## AgCuAsO4 (I-4), +1.5% shear strain between [100] and [001]
SevenNet-0 (machine-learned potential) results
remark: without LO-TO splitting
top zone-centre optical mode: 691 1/cm

## a-SiO2/mostly crystalline HfO2 interface with a 75/25 Ta/B mixed-oxide layer
r2SCAN with HSE06's opening results
remark: a learned potential made the glass
calculated slab Eg: 4.782 eV

## Nb4WSiB2 (I4/mcm)
r²SCAN results
volume: 14 A^3/atom

## ZrSnSeTe3 (P3m1)
rVV10 results
elastic stiffness constant C33: 34.13 GPa
elastic stiffness constant C44: 1.22 GPa
Hill-averaged Poisson ratio: 0.426